DFT results

GGA-PBE run on rutile (titania) finished: mean electronic relative permittivity = 7.924, long-wavelength refractive index (mean over directions) = 2.815 [measured: electronic permittivity 7.37 (rutile, weighted mean over directions), refractive index 2.75 (rutile, mean index)]
GGA-PBEsol run on tetragonal hafnia finished: mean electronic relative permittivity = 5.133 [measured: HfO2 (phase not stated): electronic permittivity 4 (refractive index squared)]